Calculated properties

Compound	Space group	Method	Calculated energy gap [eV]
ScAsTe	P4/nmm, No. 129	HSE06 hybrid DFT	0.0